Q: What does r2SCAN give for hexagonal Hf6ZnSe2 (space group P-62m)?
A: The average Bader volume of Hf is 17.9 Å^3, the average Bader volume of Zn is 18.0 Å^3 and the average Bader volume of Se is 23.5 Å^3.

Task: estimate the r²SCAN+rVV10 result for C14H8N2O4 (space group Pc).
Answer: average Bader volume of C 9.3 Å^3, average Bader volume of H 5.5 Å^3, average Bader volume of O 17.8 Å^3 and average Bader volume of N 12.7 Å^3

Task: estimate the r2SCAN result for orthorhombic Ta6CrRu5 (space group Cmmm).
Answer: average Bader volume of Ta 13.8 Å^3, average Bader volume of Cr 12.6 Å^3 and average Bader volume of Ru 18.1 Å^3

Q: What does r²SCAN+rVV10 give for Na3Ti2VTe6 (space group C2/m)?
A: The average Bader volume of Na is 9.9 Å^3, the average Bader volume of Ti is 11.7 Å^3, the average Bader volume of V is 12.9 Å^3 and the average Bader volume of Te is 41.6 Å^3.